Simulation summary

Task: estimate the DFT-r2SCAN result for Ti₇B₄C₅ (R3̄m, #166).
Answer: volume of the unit cell (hexagonal axes) 457.9 Å³ and number of atoms in the cell 48

Task: estimate the PBE+D3 result for CaAs₂O₆ (P3̄1m, #162).
Answer: conventional cell volume (9 atoms) 108.7 Å³ and volume per atom 12.08 Å³

Q: What does DFT-PBE give for chalcopyrite magnesium silicon nitride?
A: The unit cell volume is 173.7 Å³ and the number of formula units Z is 4.

Task: estimate the PET-OMat-S (machine-learned potential) result for TaTi₃C₂Al₂ (Pmm2, #25).
Answer: volume of the conventional unit cell 119.5 Å³ and number of formula units Z 1